Computed values

LaEuNi2O6 [Pmc21] was studied in PBE, where its G equals 63 GPa and its elastic modulus equals 168 GPa.

Within anisotropic Eliashberg theory in PBEsol, tetragonal BaGa2Ge2 [I4/mmm, #139] is found to have a Tc obtained by solving the anisotropic Eliashberg equations of 5.1 K.

hexagonal KScO2 [P63/mmc, #194] was studied in HSE06, where its calculated minimum direct band gap equals 6.04 eV.

Within PBEsol, cubic NaPtSb [F-43m, #216] is found to have a total magnetic moment per atom of 0.00 μB per atom.

NbMoAlC [P-6m2] was studied in PBEsol, where its C33 equals 321.0 GPa, its C44 equals 150.0 GPa, its νH equals 0.231, its longitudinal acoustic velocity (polycrystalline average) equals 7.250 km s⁻¹, its transverse elastic wave velocity in the polycrystal equals 4.287 km s⁻¹ and its elastic-constant Debye temperature TD equals 591.1 K.

Within HSE06, orthorhombic LiAl3CO3 [Cmc21, #36] is found to have a calculated Eg of 4.35 eV.

Within PBEsol+DMFT at 600 K with a fixed double counting, CoS2 [Pa-3] is found to have a magnetic-ion contribution to the states at the poorer edge of the DMFT gap (0 if there is no gap or a wide band sets it) of 0.0 % and a mean persistent Co moment (DMFT) of 0.8 Bohr magnetons.

AlCu [Pmmn] (on the lattice of PtCu) was studied in r2SCAN, where its density of states N(E) averaged over approximately EF ± 0.2 eV equals 0.243 states/eV per atom, its mean magnitude of the group velocity on the Fermi surface equals 9.059 10⁵ m/s, its Drude plasma energy ħω_p averaged over directions equals 6.796 eV and its ρ × λ (directional average) equals 11.02 10⁻¹⁶ Ω m².

TlAl4P3S2 [P-4m2] was studied in HSE06, where its calculated Eg equals 2.34 eV.

hexagonal NbCrNi2Sn2 [P63/mmc, #194] was studied in r2SCAN, where its density ρ equals 8.83 g/cc, its cohesive energy per atom equals 4.41 eV atom⁻¹ and its N(EF) equals 0.46 per eV per atom.

TcSiP [Cmc21] was studied in r2SCAN, where its E_f equals -0.51 eV atom⁻¹.

Within PET-OMAD-S (machine-learned potential), Al2PSb [P-4m2] (+0.75% uniaxial strain along [001]) is found to have an average volume per atom of 24.5 A^3/atom.